DFT results

Calculations on trigonal VF2 (space group P-3m1) with r2SCAN+rVV10 yield an E_form of -2.95 eV per atom.
With r2SCAN meta-GGA, we obtain for a (131)-oriented surface of monoclinic ZnCd5O6 (space group C2/m) (ZnCd5O6-terminated, with ZnCd5O6 beneath, from the bulk band edges) a VBM depth below vacuum of 4.94 eV.
With r2SCAN shifted to the HSE06 gap, we obtain for monoclinic KCN (space group Cc) a long-wavelength index of refraction of 1.47, a high-frequency relative permittivity of 2.15, a refractive index at a wavelength of 589 nm of 1.48, a long-wavelength birefringence of 0.086, an optical birefringence at 589 nm of 0.090 and an Abbe number of 55. Experiment gives KCN (cubic, Fm-3m) a refractive index of 1.41 (at 589 nm).
With r2SCAN meta-GGA, we obtain for monoclinic YbP5 (space group P21) a compression modulus of 56 GPa.
With r2SCAN meta-GGA, we obtain for orthorhombic ordered ZnTe0.8S0.2 (space group Imm2) a mean atomic volume of 26.6 Å3/atom.
Calculations on SiO2 (space group Pmma) with r2SCAN shifted to the HSE06 gap yield a long-wavelength index of refraction of 1.39, a high-frequency relative permittivity of 1.94, a refractive index at a wavelength of 589 nm of 1.40, a long-wavelength birefringence of 0.002, an optical birefringence at 589 nm of 0.002 and an Abbe number of 87. Experiment gives SiO2 (amorphous, fused silica) a refractive index of 1.55 (at 200 nm). Experiment gives SiO2 (quartz, P3121) a size of the birefringence of 0.009 (amethyst quartz). Experiment gives SiO2 (α-quartz, P3121) an electronic permittivity of 2.4.
With r2SCAN shifted to the HSE06 gap, we obtain for monoclinic Ru2HgTlO8 (space group C2/m) a long-wavelength index of refraction of 3.88, a high-frequency relative permittivity of 15.1, a refractive index at a wavelength of 589 nm of 2.47, a long-wavelength birefringence of 1.498, an optical birefringence at 589 nm of 0.835 and a direct absorption edge (α = 1 μm⁻¹) of 0.54 eV.
With r2SCAN+rVV10, we obtain for tetragonal Ta4S9Br8 (space group I4mm) an electron density-of-states effective mass of 7.8 m_e, a CB effective density of states at 300 K of 5.5e+20 cm⁻³, a gap to the next-higher conduction band of 0.00 eV, a hole mass of 4.7 m_e, a density of states effective mass of holes of 6.1 m_e and an effective density of states for holes at T = 300 K of 3.8e+20 cm⁻³.
With r2SCAN meta-GGA, we obtain for tetragonal Hf3P (space group P42/n) a Hf 5d projected DOS at the Fermi level (states/eV per Hf atom) of 0.63 and a P 3p projected DOS at the Fermi level (states/eV per P atom) of 0.058.
With r2SCAN meta-GGA, we obtain for hexagonal Al2Cu3Ca (space group P6/mmm) a calculated Eg of 0.00 eV.
With HSE06 hybrid DFT, we obtain for a (001)-oriented surface of tetragonal GaCd2AgS4 (space group I-42m) (terminated by a half layer of Cd, with 2 S beneath, from the bulk band edges) a VBM depth below vacuum of 6.03 eV.
With r2SCAN meta-GGA, we obtain for tetragonal Pd9Si2Sb (space group P4/mmm) a ⟨q_Bader⟩(Pd) of -0.20 e, a ⟨q_Bader⟩(Si) of 0.59 e and a ⟨q_Bader⟩(Sb) of 0.66 e.